First-principles data

MnCo in Amm2 by vdW-DF-C09 → unit-cell volume 40.32 Å³, number of formula units Z 2
Ti₂AlCu in P4/mmm by N12 → unit-cell volume 59.36 Å³, number of atoms in the cell 4
NaLiH₂ in P4/mmm by PET-MAD-S 1.6+D3(BJ) (machine-learned potential) → unit-cell volume 42.48 Å³, number of atoms in the cell 4
La2Cu15Ag2 in R-3m by r²SCAN → unit-cell volume (hexagonal axes) 832.8 Å³, number of atoms in the cell 57
NiV₂Se₄ in C2/m by SevenNet-l3i5 (machine-learned potential) → unit-cell volume 242.7 Å³, number of atoms in the cell 14, volume per atom 17.34 Å³
Ge₃Te₂S in P3m1 by r2SCAN+rVV10 → unit-cell volume 148.5 Å³, number of formula units Z 1
RhSCl in F-43m by r2SCAN+rVV10 → unit-cell volume (Z = 16) 984.5 Å³, volume per atom 20.51 Å³
In in Cmcm by HSE06 → unit-cell volume (4 atoms) 107.4 Å³, volume per atom 26.85 Å³
L12 Fe₃Ge by r²SCAN (remark: doubtful) → unit-cell volume 49.70 Å³, number of atoms in the cell 4
Mg₃ZnSe₄ in Pmn2₁ by r²SCAN → unit-cell volume (16 atoms) 406.7 Å³
RbCuThTe3 in Cmcm by r2SCAN+rVV10 → unit-cell volume (Z = 4) 817.0 Å³, volume per atom 34.04 Å³
Mn₃HTe₂Br in P222₁ by r2SCAN+rVV10 → unit-cell volume 334.3 Å³, number of formula units Z 2, volume per atom 23.88 Å³
EuBe₃Al₂O₇ in P3m1 by r²SCAN → unit-cell volume (Z = 1) 122.5 Å³
Tl2SnF6 in P-3m1 by r2SCAN+rVV10 → unit-cell volume (9 atoms) 146.4 Å³
Tl₄Pu₃ZrS₈ in R3̄m by r2SCAN+rVV10 → unit-cell volume (hexagonal axes, 48 atoms) 1242 Å³
Y₈ON in C2 by PET-OMat-S (machine-learned potential) → unit-cell volume 580.2 Å³, number of formula units Z 2